Calculated properties

orthorhombic Nb$_2$CN [#44] was studied in GGA-PBE, where its cell volume V equals 353.5 Å³ and its number of formula units Z equals 8.
monoclinic Sr$_2$NbMoO$_6$ [#12] was studied in r2SCAN+U, where its cell volume V (20 atoms) equals 262.4 Å³.
alpha-quartz SiO$_2$ [#154] was studied in BKS (force field), where its cell volume V equals 114.5 Å³ and its number of atoms in the cell equals 9.
Within r²SCAN, orthorhombic Ce$_3$PdS$_6$ [#36] is found to have a cell volume V of 926.4 Å³, a number of formula units Z of 4 and a volume per atom of 23.16 Å³.
orthorhombic Sc$_6$Ni$_2$Ga [#71] was studied in r²SCAN, where its cell volume V (36 atoms) equals 705.6 Å³.
Within GGA-PBEsol, monoclinic Hf$_2$PtGe [#11] is found to have a cell volume V of 148.1 Å³, a number of formula units Z of 2 and a volume per atom of 18.52 Å³.
ZnSiN2 [P-6m2] was studied in PET-MAD-S 1.6 (machine-learned potential), where its cell volume V (Z = 1) equals 47.66 Å³.
tetragonal ScSnSe$_2$I [#119] was studied in RPBE+SOC, where its cell volume V (10 atoms) equals 356.0 Å³ and its volume per atom equals 35.60 Å³.
Within r2SCAN+rVV10, tetragonal Rb$_3$TlAt$_4$ [#139] is found to have a cell volume V of 797.8 Å³ and a number of formula units Z of 2.
B2 RhAl [#221] was studied in optB86b-vdW, where its cell volume V (2 atoms) equals 26.68 Å³ and its volume per atom equals 13.34 Å³.
Within r²SCAN, orthorhombic ZrMoAl [#63] is found to have a cell volume V of 430.1 Å³ and a number of atoms in the cell of 24.
Within r2SCAN+SOC, orthorhombic ordered Sb$_{1.5}$P$_{0.5}$As$_2$Ga [#44] is found to have a cell volume V of 545.1 Å³, a number of atoms in the cell of 20 and a volume per atom of 27.25 Å³.
W2C [Pbcn] was studied in GGA-PBEsol, where its cell volume V (12 atoms) equals 147.6 Å³.
ilmenite-type MgSnO$_3$ [#148] was studied in DFT-LDA, where its cell volume V (hexagonal axes, 30 atoms) equals 331.5 Å³.
Within r²SCAN, orthorhombic Cs$_2$Sn$_2$O$_3$ [#62] is found to have a cell volume V (28 atoms) of 777.6 Å³ and a volume per atom of 27.77 Å³.
rhombohedral Li$_2$TaVO$_6$ [#146] was studied in PET-MAD-S 1.6 (machine-learned potential), where its cell volume V (hexagonal axes, 30 atoms) equals 297.3 Å³.
monoclinic ordered In$_{0.6}$Ga$_{0.4}$As$_{0.4}$Sb$_{0.6}$ [#5] was studied in GGA-PBEsol, where its cell volume V equals 590.3 Å³ and its number of atoms in the cell equals 20.
Within r²SCAN, cubic V$_3$Zn [#221] is found to have a cell volume V of 53.72 Å³ and a number of atoms in the cell of 4.
tetragonal MgPt$_2$Al [#123] was studied in r²SCAN, where its cell volume V (Z = 1) equals 59.08 Å³ and its volume per atom equals 14.77 Å³.
Within DFT-LDA, Nb2W3C2N3 [P-6m2] is found to have a cell volume V (Z = 1) of 103.9 Å³.
Within PET-OMat-S (machine-learned potential), cubic Zn$_4$GeBr$_4$ [#215] is found to have a cell volume V of 254.0 Å³ and a number of atoms in the cell of 9.
ScAgSeTe [R-3m] was studied in MACE-MPA-0 (machine-learned potential), where its cell volume V (hexagonal axes) equals 609.1 Å³ and its number of formula units Z equals 6.
orthorhombic Cs$_2$Au$_3$ [#64] was studied in r2SCAN+rVV10, where its cell volume V (Z = 4) equals 617.4 Å³ and its volume per atom equals 30.87 Å³.
Within GGA-PBEsol, hexagonal Gd2O3 [P-3m1] is found to have a cell volume V of 69.26 Å³ and a number of atoms in the cell of 5.
Within GGA-PBEsol, hexagonal TiNb$_2$ [#194] is found to have a cell volume V (Z = 4) of 216.5 Å³ and a volume per atom of 18.04 Å³.
cubic Sr$_2$CrZrO$_6$ [#225] was studied in r2SCAN+U, where its cell volume V (40 atoms) equals 502.8 Å³.
Within r²SCAN, cubic Ho$_4$OsCd$_3$ [#229] is found to have a cell volume V of 371.8 Å³ and a number of atoms in the cell of 16.
tetragonal BaRh$_2$P$_2$ [#139] was studied in r²SCAN, where its cell volume V (10 atoms) equals 198.1 Å³.
rhombohedral Zr$_4$Se$_7$S [#160] was studied in GGA-PBEsol, where its cell volume V (hexagonal axes) equals 886.9 Å³ and its number of formula units Z equals 3.
Within GGA-PBEsol, tetragonal CrPt$_2$In [#123] is found to have a cell volume V (4 atoms) of 63.40 Å³.
trigonal Li$_5$Cu$_3$Re$_8$O$_{32}$ [#143] was studied in r²SCAN, where its cell volume V (48 atoms) equals 1746 Å³ and its volume per atom equals 36.37 Å³.
Within HSE, trigonal LuSnSbO$_6$ [#149] is found to have a cell volume V (Z = 1) of 114.7 Å³ and a volume per atom of 12.74 Å³.